We ran r2SCAN on LaIn$_{7}$ (space group Fm$\bar{3}$m) and found that its 450 nm reflectance is 75 %, its 550 nm reflectance is 80 %, its 633 nm reflectance is 82 % and its 650 nm reflectance is 81 %.
We ran r2SCAN on Fe4Ni3 (space group I4/mmm) and found that its volume dependence of the magnetic moment, ∂ln m/∂ln V is 0.48 and its bulk modulus is 187 GPa.